[r2SCAN+U] Rb2NaMnO4 (P21/m): paramagnetic Curie–Weiss temperature = 1.5 K
[r2SCAN+rVV10] P63/mcm Sc5Si3(10-10) on Ia-3 Sc2O3(110) (remark: this method failed a lab check: work of separation): ideal work of separation (W_sep) = 1.87 J m⁻²